G₀W₀@r2SCAN predicts that monoclinic aluminum orthoniobate has a calculated E_g,dir − E_g (G0W0, no excitonic effects) of 0.21 eV.